DFT results

| Compound | Space group | Theory | p-type doping limit above the VBM [eV] | E_CBM − E_pin for n-type doping [eV] |
|---|---|---|---|---|
| rock-salt PbTe | Fm-3m | the study of doping limits (r2SCAN, against HSE06's band edges) | -0.18 | 0.077 |
| MgZnSiO4 | Pnma | the study of doping limits (r2SCAN, against HSE06's band edges) | 0.90 | 0.95 |
| K2NaInSb2 | Ibam | the study of doping limits (r2SCAN+rVV10, against HSE06's band edges) | -0.11 | -0.09 |
| Ba4Ta2O9 | P321 | the study of doping limits (r2SCAN, against HSE06's band edges) | 1.25 | 0.25 |